DFT results

YRuCu (Imma, orthorhombic) by r2SCAN -> energy above hull (E_hull) 0.0 meV per atom, energy of cohesion 5.05 eV/atom, DOS at the Fermi level 0.56 per eV per atom, Sommerfeld constant without mass enhancement 3.99 mJ/(mol K²), mass per unit volume 8.27 g/cm3